First-principles data

Task: estimate the r2SCAN+rVV10 result for monoclinic C4H4CdN6S4 (space group C2/c).
Answer: main component V_zz of the EFG tensor at Cd -7.53 ×10²¹ V/m² and asymmetry parameter η of the Cd EFG tensor 0.16

Q: What does r2SCAN+rVV10 shifted to the HSE06 gap give for CsZnAs (space group P-6m2)?
A: The long-wavelength index of refraction is 2.82, the optical dielectric constant is 7.96, the refractive index n (λ = 589 nm) is 3.20, the birefringence in the long-wavelength limit is 0.675, the Δn at 589 nm is 0.756 and the photon energy hν at the 1 per micron onset of direct absorption is 1.23 eV.

Q: What does r2SCAN give for tetragonal V2Co2Zn (space group P4/mbm)?
A: The spectral position of the reflectivity minimum is 440 nm and the minimum reflectance of the dip is 59 %.

Q: What does r2SCAN give for orthorhombic Y2CuO4 (space group Cmce)?
A: The splitting between the top valence band and the next same-spin band is 0.57 eV.

Task: estimate the r2SCAN result for orthorhombic La2PdCuGe4 (space group Amm2).
Answer: critical temperature T_c (Coulomb pseudopotential μ* = 0.10) 1.2 K and critical temperature T_c (Coulomb pseudopotential μ* = 0.16) 0.29 K

Q: What does r2SCAN+U give for Sr3Sn2MoO9 (space group C2/m)?
A: The Weiss constant θ is -11 K.

Task: estimate the r2SCAN result for the (100) face of orthorhombic NaAuIn2 (space group Cmcm) (terminated by NaAuIn2 over NaAuIn2).
Answer: work function 3.76 eV

Task: estimate the r2SCAN result for cubic ScIr2Al (space group Fm-3m).
Answer: average volume per atom 14.9 Å³ per atom

Q: What does r2SCAN give for cubic RbY3F10 (space group Fm-3m)?
A: The modulus of rigidity (G) is 46.6 GPa, the E is 120 GPa, the Poisson's ratio ν is 0.29, the calculated density is 4.63 g/cm³, the incompressibility K is 95.7 GPa and the A_U is 0.02.

Task: estimate the r2SCAN result for monoclinic In(NO3)3 (indium(III) nitrate) (space group Cc).
Answer: wavenumber ν̃ of the most intense IR line 1422 cm⁻¹, integrated molar absorption coefficient of the strongest IR band 1245 km/mol, total intensity of the IR-active modes 7059 km/mol and ω_LO,max 1550 cm⁻¹

Q: What does r2SCAN+U give for triclinic BaFeH2P3O11 (space group P1)?
A: The average volume per atom is 11.8 Å³ per atom.

Task: estimate the r2SCAN+U result for monoclinic Ca2BiCrO6 (space group P2_1/m).
Answer: m_e* at 12° from c 0.62 m₀, electron effective mass at 12° from the normal to the bc plane 0.78 m₀ and m_e* along b 0.97 m₀

Q: What does LDA give for monoclinic C20H8Cl4N2 (space group P2_1/c) (under 4 GPa)?
A: The calculated smallest direct gap is 0.260 eV.

Q: What does r2SCAN+rVV10 give for FrZnAmTe3 (space group Cmcm)?
A: The main component V_zz of the EFG tensor at Fr is 9.54 ×10²¹ V/m², the asymmetry parameter η of the Fr EFG tensor is 0.56, the main component V_zz of the EFG tensor at Zn is -2.65 ×10²¹ V/m², the asymmetry parameter η of the Zn EFG tensor is 0.31, the Zn quadrupolar coupling magnitude is 7.83 MHz and the highest nuclear quadrupole resonance frequency of zinc is 2.31 MHz.

Q: What does r2SCAN+rVV10 with HSE06 band edges give for Se on Si's site in SiSe2 (space group P21/c) (site 4e at 0.12 0.06 0.12) (remark: further charges may be stable)?
A: The transition level ε(2+/0) measured from the VBM is 0.56 eV, the transition level ε(2+/0) measured down from the CBM is 2.68 eV, the acceptor ionization energy (0/-) is 2.01 eV, the transition level ε(0/-) measured down from the CBM is 1.23 eV, the transition level ε(-/2-) measured from the VBM is 2.41 eV and the transition level ε(-/2-) measured down from the CBM is 0.83 eV.

Task: estimate the LDA result for the (100) face of tetragonal SrCoSi (space group P4/nmm) (slab thickness = 5.8 Å).
Answer: mean density of states in a window of roughly ±0.2 eV centred on E_F 0.855 states/eV per atom

Task: estimate the r2SCAN result for tetragonal Ag6GeO4(SeO4) (space group I4_1/amd).
Answer: rms atomic displacement of silver per Cartesian direction at 298 K 0.119 Å, rms atomic displacement of germanium per Cartesian direction at 298 K 0.089 Å, rms atomic displacement of selenium per Cartesian direction at 298 K 0.091 Å and rms atomic displacement of oxygen per Cartesian direction at 298 K 0.123 Å

Task: estimate the r2SCAN+U+rVV10 result for Cs3Mo2Cl9 (space group P63/mmc) (at 300 K).
Answer: 50% thermal conductivity accumulation frequency at 100 nm grain size 28 cm⁻¹ and 90% thermal conductivity accumulation frequency at 100 nm grain size 62 cm⁻¹

Task: estimate the r2SCAN+SOC result for CB electrons in tetragonal SrCuNb2O6F (space group I-4m2) (remark: The undoped crystal's own electrons and holes change the coefficient by 10 μV/K or more up to 10¹⁹ per cm³ at 300 K, up to 10²⁰ at 600 K and up to 10²⁰ at 900 K, and the second set's often at heavier doping and lower temperature too. Those values hang on the gap, and on giving electrons and holes the same relaxation time. r2SCAN usually makes a gap too narrow. HSE06 gives these bands a gap of 1.28 eV).
Answer: thermopower at 900 K for a doping level of 1e+18 cm⁻³ -165 uV/K, thermopower at 900 K for a doping level of 1e+19 cm⁻³ -164 uV/K, thermopower at 900 K for a doping level of 1e+20 cm⁻³ -157 uV/K and thermopower at 900 K for a doping level of 1e+21 cm⁻³ -69 uV/K

Task: estimate the r2SCAN result for SrTiO (space group P4/nmm).
Answer: calculated electronic band gap 0.00 eV

Task: estimate the Eliashberg theory (on r2SCAN's linear response, with PBEsol's spin-orbit correction) result for monoclinic La4Sn5Ge2 (space group P2/m).
Answer: electronic heat capacity coefficient calculated with r2SCAN, after any correction for spin-orbit interaction 13.59 mJ/(mol K²), r2SCAN superconducting critical temperature from the anisotropic Eliashberg equations with any spin–orbit coupling (SOC) correction applied 0.4 K, electron-phonon coupling parameter λ_el-ph 0.44, T_c (isotropic Migdal–Eliashberg) 0.3 K, defect-free London length λ_L calculated with r2SCAN, including the spin-orbit correction if any 79 nm and ξ_clean (r²SCAN, incl. spin-orbit coupling correction, if any) 1522 nm

Q: What does r2SCAN+rVV10 give for orthorhombic Sr2ZnP2 (space group Ibam) (at 600 kelvin)?
A: The grain-interior phonon thermal conductivity parallel to a at 100 nm grain size is 1.2 W/mK, the intragrain lattice thermal conductivity along b for a grain size of 100 nm is 0.98 W/mK and the κ_L along c in a single 100 nm grain is 1.3 W/mK.

Q: What does r2SCAN give for rhombohedral NaPbF3 (space group R3c)?
A: The splitting of the top two valence bands is 0.11 eV.

Task: estimate the HSE06 result for monoclinic AuS (gold monosulfide) (space group C2/m).
Answer: calculated monolayer band gap 2.14 eV